Computed values

Crystal & Space group & Case & Functional & Result \\
\hline
Pt2AgZn & P4/mmm & at 6 GPa & AM05 & lowest zone-centre optic mode frequency (negative when imaginary) 80.45 cm-1 \\
YCo$_{2}$P$_{2}$ & I4/mmm, tetragonal & - & PET-OMat-S (machine-learned potential) & lowest zone-centre optic mode frequency (negative when imaginary) 167.8 cm-1 \\
SnO$_{2}$ & P2$_{1}$, monoclinic & - & r2SCAN & lowest zone-centre optic mode frequency (negative when imaginary) -33.30 cm-1 \\
WC-type NbN & P-6m2 & +3.6% shear strain between [11-20] and [0001] & HSE06 & lowest zone-centre optic mode frequency (negative when imaginary) 509.3 cm-1 \\
MgAu$_{2}$ZnSn & P3m1, trigonal & - & r2SCAN & lowest zone-centre optic mode frequency (negative when imaginary) 33.29 cm-1 \\
ordered Ta$_{1.5}$Nb$_{0.5}$WAg & Pmm2, orthorhombic & - & PET-OMat-S (machine-learned potential) & lowest zone-centre optic mode frequency (negative when imaginary) 68.76 cm-1 \\
InAl$_{6}$As$_{3}$Sb$_{4}$ & R3m, rhombohedral & - & MACE-MPA-0 (machine-learned potential) & lowest zone-centre optic mode frequency (negative when imaginary) 25.99 cm-1 \\
Rb3K3TeS2Se3 & R3 & +1.5% uniaxial strain along [1-100] & PET-OMat-S (machine-learned potential) & lowest zone-centre optic mode frequency (negative when imaginary) 33.03 cm-1 \\
MnIrTe & F-43m & - & r2SCAN & lowest zone-centre optic mode frequency (negative when imaginary) 159.5 cm-1 \\
Sn$_{2}$Ge$_{4}$SiC & Fmm2, orthorhombic & +2.4% uniaxial strain parallel to [001] & HSE06 & lowest zone-centre optic mode frequency (negative when imaginary) 84.38 cm-1 \\
ordered CdI$_{1.5}$Cl$_{1.5}$ & C2, monoclinic & - & PBEsol & lowest zone-centre optic mode frequency (negative when imaginary) 22.55 cm-1; average electronic part of the relative permittivity 3.361; long-wavelength index of refraction (isotropic average) 1.833 \\
CaFe2Si2 & I4/mmm & - & r2SCAN & lowest zone-centre optic mode frequency (negative when imaginary) 165.1 cm-1 \\